With PBE, we obtain for InAl₂P₃ (P3m1) a cell volume V of 135.8 Å³ and a number of atoms in the cell of 6.
Calculations on Lu₂CO (R3̄m) with r²SCAN yield a unit-cell volume (hexagonal axes, 12 atoms) of 167.2 Å³.
Calculations on K2SO4 (Pnma) with r2SCAN+D4 yield a unit cell volume of 423.4 Å³, a number of atoms in the cell of 28 and a volume per atom of 15.12 Å³.
Calculations on Ta3Pd (Cmcm) with HSE06 yield a unit cell volume of 275.1 Å³ and a number of atoms in the cell of 16.
With r2SCAN+D3(BJ)-ATM, we obtain for SrMgO₂ (P4/mmm) a cell volume (4 atoms) of 55.34 Å³ and a volume per atom of 13.83 Å³.
With r²SCAN, we obtain for Ta₆MoRh (Cmmm) a cell volume of 271.8 Å³ and a number of formula units Z of 2.
With r²SCAN, we obtain for Rb₃FeS₃ (Cmce) a cell volume (56 atoms) of 1725 Å³.
Calculations on TlPb₂SbO₄ (Pmm2) with r2SCAN+rVV10 yield a cell volume (8 atoms) of 155.2 Å³.
With r²SCAN, we obtain for AcCuSn (P63/mmc) a volume of the conventional unit cell of 164.3 Å³ and a number of atoms in the cell of 6.
With PBEsol, we obtain for Pd₉ZnSb₂ (P4/mmm) a cell volume V of 183.6 Å³ and a number of atoms in the cell of 12.
With GFN1-xTB (tight binding), we obtain for WZr₃S₂Se₆ (P3m1) (remark: doubtful: it relaxed to a cell whose proportions differ from the given one's by over 8%) a unit-cell volume of 263.7 Å³ and a number of formula units Z of 1.
With PET-OMat-S (machine-learned potential), we obtain for Mn₃Fe₄ (I4/mmm) a unit cell volume of 157.4 Å³ and a number of formula units Z of 2.